Calculated properties

## O6SrV2 [C2/m, no. 12]
r2SCAN results
hydrostatic pressure coefficient of the energy gap: 22.6 meV/GPa
theoretical bandgap volume deformation potential αV: -0.33 eV
inverse volume compressibility: 14.5 GPa

## LaIr3Si2 [Imma]
r2SCAN results
density of states at the Fermi energy: 0.21 per eV per atom

## GaRhS3 [Pnma, no. 62], 300 K
r2SCAN results
κph ∥ a: 9.8 W m-1 K-1
lattice thermal conductivity along the b axis: 45 W m-1 K-1
κ_lat (c axis): 11 W m-1 K-1

## Zn2SeS [P-4m2]
r2SCANh results
theoretical direct band gap: 2.79 eV
theoretical band-gap energy (incl. SOC): 2.70 eV
density: 4.76 g/cc
decomposition energy ΔEd (compound minus competing phases): 10 meV per atom

## Ba2In3MgPt2 [Cm, no. 8]
r2SCAN results
partial DOS of Ba 5d states at EF per eV and Ba atom: 0.41
partial DOS of Pt 5d states at EF per eV and Pt atom: 0.18
partial DOS of In 5s states at EF per eV and In atom: 0.052
partial DOS of In 5p states at EF per eV and In atom: 0.53

## rhombohedral NaYS2(10-14) on top of orthorhombic Pb2OClF(010)
r2SCAN+rVV10 results
work of interfacial separation: 0.428 J m-2
shortest film–substrate distance: 2.67 angstrom
interface dipole potential step ΔV: -0.297 eV

## C12H15NO8S [P2_1, no. 4]
r2SCAN+rVV10 shifted to the HSE06 gap results
static index of refraction (electronic only): 1.58
high-frequency dielectric constant ε∞: 2.50
index of refraction n for 589 nm light: 1.59
optical birefringence (λ → ∞): 0.066
589 nm birefringence: 0.071
Abbe's number: 68

## α-MoB(001) on top of hexagonal ZnO(10-10)
r2SCAN+rVV10 results
shortest film–substrate distance: 2.18 angstrom
interface dipole potential step ΔV: -0.185 eV

## FeGeNb [Pnma, no. 62], (010) facet, slab thickness = 3.8 Å
PBEsol results
E_vac − E_CBM: 4.47 eV

## BaO6W2 [C2/m, no. 12]
r2SCAN results
magnetic moment: 0.00 μB/atom

## anti-CdI2-type OTi2
r2SCAN results
E_f: -1.98 eV/atom

## BiSb3 [Pmm2, no. 25]
r2SCAN+rVV10 results
partial DOS of Bi 6s states at EF per eV and Bi atom: 0.009
partial DOS of Bi 6p states at EF per eV and Bi atom: 0.069
partial DOS of Sb 5s states at EF per eV and Sb atom: 0.011
partial DOS of Sb 5p states at EF per eV and Sb atom: 0.052

## BiLaPt4 [F-43m, no. 216]
r2SCAN results
E_f: -0.70 eV/atom

## Pt2TeSe [R3m]
r2SCAN+rVV10 results
electronic density of states N(EF) with SO coupling: 0.49 per eV per atom

## NbZnZr2 [P4/mmm, no. 123], (101) facet, a half-occupied layer of Nb termination above Zr
r2SCAN results
surface formation energy: 1.93 J m-2

## VO(OH)2 [C2/c], at 600 K
r2SCAN+U+rVV10 results
κph ∥ a: 7.0 W m-1 K-1
lattice thermal conductivity along the b axis: 9.1 W m-1 K-1
κ_lat (c axis): 12 W m-1 K-1